compound; symmetry; method; result
PaCmO4; R-3m, no. 166; r2SCAN; CBM effective mass 4.20 m_e
KLiTiTe3; P2_1/m, no. 11; r2SCAN+rVV10; "electric field gradient (EFG) Vzz at potassium nuclei -0.61 ×10²¹ V/m²; asymmetry parameter η of the K EFG tensor 0.10; magnitude of CQ(K) 0.890 MHz; highest ν_NQR(K) 0.446 MHz; electric field gradient (EFG) Vzz at lithium nuclei -0.03 ×10²¹ V/m²; asymmetry parameter η of the Li EFG tensor 0.01"